- Cs2NiH6 (Fm-3m): r2SCAN gap slope with pressure 21.7 meV/GPa, theoretical gap slope with log volume -0.31 eV, theoretical least direct gap slope with log volume -0.42 eV, hydrostatic bulk modulus 14.4 GPa
- K<sub>2</sub>Fe(SO<sub>4</sub>)<sub>2</sub>·6H<sub>2</sub>O (No. 14), (001) surface plane, terminated by H (out of OH<sub>2</sub>) over H, OH (out of OH<sub>2</sub>), 2 O, H, K, SO<sub>2</sub>H, O, H, FeO<sub>2</sub>, H, O, SO<sub>2</sub>H, K, H, 2 O, OH<sub>2</sub>, H, H, OH<sub>2</sub> and 2 O, from the bulk band edges: HSE06 surface ionization energy 5.42 eV
- TiRh<sub>3</sub>Al<sub>2</sub> (No. 67): r2SCAN shear modulus 94 GPa, Young's modulus 246 GPa
- amorphous Ga<sub>0.9</sub>Y<sub>0.1</sub>O<sub>1.5</sub> deposited on 1L-WSe<sub>2</sub>: r2SCAN with hybrid band edges (remark: a learned potential made the glass; this method failed its lab check) electron barrier -0.143 eV, hole barrier 3.255 eV
- AgFeCl<sub>3</sub>I (No. 1): LDA+U largest spin moment on one atom 3.942 μB
- Y<sub>6</sub>C<sub>3</sub>OS<sub>2</sub> (No. 12): r2SCAN elastic constant (C46) 6.9 GPa
- CoRhGe2 (Pmc21): r2SCAN largest spin moment within a sphere 0.96 μB, best other order less best altermagnet -5.4 meV per magnetic atom
- ZrRh<sub>3</sub> (110) deposited on AlGaN<sub>2</sub> (100) [wurtzite (11-20)]: r2SCAN+rVV10 (remark: this method failed a lab check: work of separation) work of separation 2.49 J/m²
- Ag<sub>10</sub>Si<sub>3</sub>S<sub>11</sub> (No. 2), native sulfur interstitial: r2SCAN with HSE06 band edges transition level above valence band (0/-2) 1.96 eV, transition level below conduction band (0/-2) 0.05 eV
- RbAlAs<sub>2</sub>O<sub>7</sub> (No. 2): r2SCAN electronic permittivity 2.79, ionic permittivity 5.19, refractive index 1.67, birefringence 0.049, reflectance below the gap 0.063, electronic polarisability 13.7 Å³ per formula unit
- CoZrBr6 (C2/c): r2SCAN+U+rVV10 shifted to the HSE06 gap refractive index at long wavelengths 2.09, electronic permittivity 4.36, refractive index at 589 nm 2.18, birefringence at long wavelengths 0.053, birefringence at 589 nm 0.068, Abbe number 14
- ZnTe, missing tellurium atom next to a chlorine dopant on a tellurium site: HSE06 (remark: the host may rearrange around Cl_Te–v_Te(-1); the host may rearrange around Cl_Te(-1); v_Te can rearrange into a lower defect) binding energy (positive if they attract) (Cl_Te(-1) + v_Te(0) → Cl_Te–v_Te(-1)) 1.27 eV
- Sr8CoMn2N8 (C2/m): r2SCAN spin polarisation of current 100 %
- Zn2P2S6 (R-3): r2SCAN+rVV10 elastic constant (C11) 127 GPa, elastic constant (C12) 43.9 GPa, elastic constant (C13) 7.2 GPa, elastic constant (C33) 33.8 GPa, elastic constant (C44) 7.5 GPa, elastic constant (C14) 0.0 GPa
- UPCl<sub>10</sub> (No. 2): HSE06 theoretical band gap 3.77 eV
- PbNb5Se8 (C2/m): r2SCAN volume 21.1 Å³ per atom